{"formula": "trigonal Sc2AgGa3", "sg": "No. 156", "xc": "DFT-r2SCAN", "cell volume V [Å³]": 110.2, "number of atoms in the cell": 6}
{"formula": "tetragonal AgCuGa2", "sg": "No. 119", "xc": "PET-OMat-S (machine-learned potential)", "conventional cell volume [Å³]": 126.8, "number of atoms in the cell": 8}
{"formula": "trigonal Sn2PtSe6", "sg": "No. 162", "xc": "rev-vdW-DF2", "unit-cell volume [Å³]": 229.8, "number of atoms in the cell": 9}
{"formula": "monoclinic KLiZnTe2", "sg": "No. 12", "xc": "SevenNet-l3i5+D3(BJ) (machine-learned potential)", "conventional cell volume [Å³]": 572.7, "number of formula units Z": 4, "volume per atom [Å³]": 28.63}
{"formula": "tetragonal CoCu5Al", "sg": "No. 107", "xc": "EAM (force field)", "conventional cell volume (14 atoms) [Å³]": 174.3}
{"formula": "orthorhombic GaBr", "sg": "No. 63", "xc": "r2SCAN+rVV10", "volume of the conventional unit cell [Å³]": 211.4, "number of atoms in the cell": 8}
{"formula": "rhombohedral RbBa3TaO6", "sg": "No. 167", "xc": "DFT-r2SCAN", "cell volume V (hexagonal axes) [Å³]": 1181, "number of formula units Z": 6}
{"formula": "orthorhombic Cd2PaPuO8", "sg": "No. 65", "xc": "DFT-r2SCAN", "conventional cell volume [Å³]": 343.7, "number of atoms in the cell": 24}